[isotropic Eliashberg theory in PBEsol] beta-Pd₂As: isotropic Eliashberg Tc = 3.1 K; vs measured: superconducting temperature 1.7 K (Fe2P type (C22), high-temperature phase)
[HSE06 hybrid DFT] tetragonal HgBr [I4/mmm, tetragonal]: calculated lowest direct bandgap = 3.30 eV
[r2SCAN+D4] H4S3O6Cl6 [C2]: calculated lowest direct bandgap = 2.36 eV
[revTPSS] monoclinic In₅AlN₆ [Cm, monoclinic], Sn_In (site 4 of 5), substituted fraction x = 1/15 (remark: doubtful: it includes the strain energy of another functional's geometry): energy of substitution = 0.10 eV
[PBE+D3(BJ)] rhombohedral SbInSeTe₂ [R3m, rhombohedral], nanosheet, layer count 3: cleavage energy Ecl = 0.49 J m-2
[PBE+D4] wurtzite InN, +3% biaxial strain parallel to (0001): elastic strain energy = 20.14 meV per atom, average in-plane stress (tensile positive) = 6.488 GPa
[r2SCAN+rVV10] orthorhombic Rb₅NaSe₃ [Amm2, orthorhombic]: ρ = 3.66 g/cc, decomposition energy (negative if stable) = 14 meV per atom, cohesive energy Ec = 2.75 eV/atom
[r2SCAN+rVV10] rhombohedral Hg₂P₂Se₆ [R3̄, rhombohedral]: ΔEf = -0.18 eV/atom